Simulation summary

HSE06 predicts that AlThSbO₆ (P312, no. 149) has a computed least direct gap of 5.92 eV, a computed band gap with spin-orbit coupling of 5.60 eV and a computed least direct gap with spin-orbit coupling of 5.80 eV. r2SCAN+rVV10 predicts that CrTiCl₅ (Immm, no. 71) has a magnetic moment of 0.71 μB/atom. r2SCAN+rVV10 gives Tl₃BiNp₂S₆ (C2/m, no. 12) an electron mass (along [10−1]) of 0.18 m_e, an electron mass (at 5° from [101]) of 0.55 m_e and an electron mass (along b) of 0.69 m_e. r²SCAN gives Zn₅SSe₄ (I-4m2, no. 119) a formation energy of -0.87 eV/atom. r2SCAN+U predicts that CoHfF₆ (R-3, no. 148) has an elastic constant (C15) of -1.3 GPa. r²SCAN predicts that Ca2TaPt3Si4 (P-4m2) has a states at Fermi level with spin-orbit coupling of 0.37 per eV per atom and a cohesive energy with spin-orbit coupling of 5.44 eV/atom. r²SCAN gives SrCa₃Sn₄O₁₂ (Pm, no. 6) a powder d of 0.36 pm/V, a largest d with pump and harmonic polarised alike of 0.49 pm/V and a Miller ratio of 0.014 pm/V. r²SCAN gives YPd₂Ge₂ (P4/nmm, no. 129) an electrons per atom (filled shells, Y 4d) of 2.0, a band centre from the Fermi level (filled shells, Y 4d) of -2.45 eV, an electrons per atom (filled shells, Pd 4d) of 9.2, a band centre from the Fermi level (filled shells, Pd 4d) of -3.84 eV, an electrons per atom (filled shells, Ge 4s) of 1.4 and a band centre from the Fermi level (filled shells, Ge 4s) of -9.09 eV. r2SCAN + SOC gives Ca₂PtSnO₆ (P2₁/c, no. 14) a valence spin splitting of 0.00 meV, a valence spin splitting coefficient α of 0.00 eV Å, a conduction spin splitting of 0.00 meV and a conduction spin splitting coefficient α of 0.00 eV Å. r²SCAN gives Ca₂AgAl₄Si₃ (P-4m2, no. 115) a field gradient Vzz (Ca) of -0.75 ×10²¹ V/m², a field gradient's asymmetry (Ca) of 0.95, a quadrupole coupling size (Ca) of 0.741 MHz, a highest NQR line (Ca) of 0.143 MHz, a field gradient Vzz (Ag) of -9.74 ×10²¹ V/m² and a field gradient's asymmetry (Ag) of 0.00. r2SCAN+rVV10 predicts that amorphous Zn65Zr28Ga7 oxide (remark: a learned potential made the glass; this method failed its lab check; its conductivities tend to be low) has a Allen-Feldman thermal conductivity (100 K) of 0.494 W/(m K), a Allen-Feldman thermal conductivity (150 K) of 0.659 W/(m K), a Allen-Feldman thermal conductivity (200 K) of 0.770 W/(m K), a Allen-Feldman thermal conductivity (250 K) of 0.846 W/(m K), a Allen-Feldman thermal conductivity (400 K) of 0.962 W/(m K) and a Allen-Feldman thermal conductivity (500 K) of 0.996 W/(m K). HSE06 gives BaCa2P2 (P-3m1) a computed smallest direct gap of 2.283 eV. PET-OMAD-S (machine-learned potential) predicts that SrPd₃PtAg (R3m, no. 160) has a volume of 17.9 Å³/atom. vdW-DF3-opt2 gives PdSeS (P2₁2₁2₁, no. 19) a magnetic moment of 0.00 μB/atom. r²SCAN predicts that LaY₂Ir₂PtZn₃ (Amm2, no. 38) has a nearest neighbours (Pt–Zn) of 2.59 Å, a nearest neighbours (Ir–Zn) of 2.68 Å, a nearest neighbours (Y–Ir) of 2.91 Å and a nearest neighbours (La–Ir) of 2.94 Å. GAM gives Al₂SeS (R3m, no. 160) a hole mass (harmonic mean over directions) of 0.603 m_e. r²SCAN gives Sc₄GaTe₃ (P2/c, no. 13) a field gradient Vzz (Ga) of 0.81 ×10²¹ V/m², a field gradient's asymmetry (Ga) of 0.35, a quadrupole coupling size (Ga) of 3.33 MHz and a highest NQR line (Ga) of 1.70 MHz. r²SCAN gives Sc9Ni5Ge8 (Immm) a permittivity at 633 nm (ε1) of 1.4 and a permittivity at 633 nm (ε2) of 17. r2SCAN+rVV10 predicts that LaCuSnSe3 (P21/m) has an elastic constant (C44) of 20.1 GPa, an elastic constant (C55) of 9.4 GPa, an elastic constant (C66) of 44.2 GPa, an elastic constant (C15) of -9.8 GPa, an elastic constant (C25) of -5.8 GPa and an elastic constant (C35) of -14.4 GPa. r²SCAN predicts that HfTi6Bi (Amm2) has a states at Fermi level with spin-orbit coupling of 1.03 per eV per atom. r2SCAN with HSE06's shift predicts that a-GeTeSe (atomic ratio Ge:Te:Se = 26:31:43) (remark: a learned potential made the glass) has a refractive index at 1550 nm of 2.948. r2SCAN+rVV10 predicts that Sc₂SbTe (R-3m, no. 166) has an elastic constant (C11) of 123 GPa, an elastic constant (C12) of 37.1 GPa, an elastic constant (C13) of 50.4 GPa, an elastic constant (C33) of 106 GPa, an elastic constant (C44) of 57.2 GPa and an elastic constant (C14) of 20.2 GPa. r2SCAN + SOC gives p-type conduction in RbZn(HSeO₃)₂Br (P2/c, no. 13) a Seebeck coefficient at 600 K (doping 1e+18 per cm³) of 726 μV/K, a Seebeck coefficient at 600 K (doping 1e+19 per cm³) of 527 μV/K, a Seebeck coefficient at 600 K (doping 1e+20 per cm³) of 329 μV/K and a Seebeck coefficient at 600 K (doping 1e+21 per cm³) of 131 μV/K. r²SCAN predicts that Sr₂Pd₃Bi (R-3m, no. 166) has a nearest neighbours (Pd–Bi) of 2.87 Å and a nearest neighbours (Sr–Pd) of 3.38 Å.